DFT results

BaNiIO6 [No. 149] / r²SCAN / m_e* 4.70 m_e
La6O5N [C2/m] / r²SCAN / 450 nm reflectance 8 % / 550 nm reflectance 68 % / 633 nm reflectance 76 % / 650 nm reflectance 78 %
ZrPdSi3 [P2/m] / r²SCAN / bulk resistivity times mean free path along the axis where the product is largest 44.9 ×10⁻¹⁶ Ω m²
Ge(BF4)2 [No. 5] / r2SCAN and r2SCAN+rVV10 / n_b 1.450 / refractive index for light polarized at θ = 30° from z and φ = 0° from x 1.501 / refractive index for light polarized at θ = 60° from z and φ = 180° from x 1.520
SnGe2O6 [No. 15], (11-1) facet, O-terminated, with Ge beneath, from the bulk band edges / r²SCAN / surface ionization potential (IP) 8.92 eV
Ba2B2O5 (barium pyroborate) [No. 14] / r2SCAN+SOC / valence-band spin splitting 0.00 meV / k-linear spin-splitting coefficient of the valence band 0.00 eV Å / CB spin splitting 0.00 meV / conduction-band spin-splitting coefficient α 0.00 eV Å
V-Cr-Rh compound V4Cr3Rh [No. 123] / r²SCAN / imaginary part of the interband dielectric function at 0.5 eV 81 / imaginary part of the interband dielectric function at 0.75 eV 49 / imaginary part of the interband dielectric function at 1 eV 39 / imaginary part of the interband dielectric function at 1.25 eV 32 / imaginary part of the interband dielectric function at 1.5 eV 31 / imaginary part of the interband dielectric function at 2 eV 29
TlAgV2O6 [C2/c] / r²SCAN (remark: without LO-TO splitting) / ω_max(Γ) 936 1/cm